Calculated properties

Within GGA-PBEsol, SrRuP (space group P4/nmm, tetragonal) is found to have a lowest optical phonon at the zone centre (negative if imaginary) of 85.49 cm⁻¹, a resistivity from phonons at 300 K (in the basal plane) of 38.35 μΩ cm, a resistivity from phonons at 300 K (along c) of 52.05 μΩ cm, an electron-phonon coupling constant λ of 0.389 and an electrons' mean free path at 300 K of 7.267 nm. galena (PbS) (space group Fm-3m) (+1.5% uniaxial strain along [110]) was studied in rVV10, where its lowest optical phonon at the zone centre (negative if imaginary) equals 44.28 cm⁻¹. Within HSE06, SbRh3 (space group Pm-3m, cubic) (-1.2% equibiaxial strain in (001)) is found to have a lowest optical phonon at the zone centre (negative if imaginary) of 123.2 cm⁻¹. Within GGA-PBEsol, AlGaS5 (space group I-4, tetragonal) is found to have a lowest optical phonon at the zone centre (negative if imaginary) of 113.5 cm⁻¹, a mean electronic relative permittivity of 8.773, a long-wavelength refractive index (mean over directions) of 2.962 and a birefringence (extraordinary less ordinary index) of -0.665.